DFT results

Formula	Symmetry	System	Method	Remark	Result
PtAg4	C2/m, monoclinic	-	r2SCAN	-	platinum 5d density of states at the Fermi energy per eV per platinum atom 0.39; silver 4d density of states at the Fermi energy per eV per silver atom 0.050
Mg5CdO6	C2/m, monoclinic	interstitial Cd (Cd_i)	HSE06	further charges may be stable	(2+/0) transition level above the valence band 3.86 eV; (2+/0) transition level below the conduction band 0.69 eV
Pu5Pb4	P6_3/mcm, hexagonal	-	r2SCAN	-	net spin magnetic moment including spin–orbit interaction 27.97 μB per formula unit
SrPdGa6	P4/mmm, tetragonal	-	r2SCAN	-	interband imaginary permittivity ε″ at 0.5 eV 53; interband imaginary permittivity ε″ at 0.75 eV 47; interband imaginary permittivity ε″ at 1 eV 34; interband imaginary permittivity ε″ at 1.25 eV 24; interband imaginary permittivity ε″ at 1.5 eV 20; interband imaginary permittivity ε″ at 2 eV 19
RhZnGa	Pmmm, orthorhombic	-	r2SCAN	-	intraband plasma frequency 6.83 eV; r.m.s. Fermi speed 10.4 ×10⁵ m/s; bulk resistivity × electron mean free path 11.2 ×10⁻¹⁶ Ω m²; minimum unscreened plasma frequency 5.69 eV; largest intraband plasma frequency 7.72 eV; electrical resistivity times electron mean free path (ρ·λ) for transport along the best axis 9.61 ×10⁻¹⁶ Ω m²
Cd3BeSeTe3	Pmm2	-	HSE06	-	cell volume per atom 30.1 Å³ per atom
TaNbTc2	Fm-3m, cubic	(100) surface plane	r2SCAN	-	work function 3.19 eV
MgZrSb2	Imm2	121Sb Mössbauer spectrum	r²SCAN+rVV10	-	average isomer shift relative to InSb 0.90 mm/s